Calculated properties

Q: What does r2SCAN with HSE06's shift give for amorphous Ge18Se82 (remark: a learned potential made the glass)?
A: The RI at 1550 nm is 2.509.

Task: estimate the r2SCAN with HSE06's shift result for a-SiAsSbSe (atomic ratio Si:As:Sb:Se = 27:7:8:58) (remark: a learned potential made the glass).
Answer: RI at 1550 nm 2.407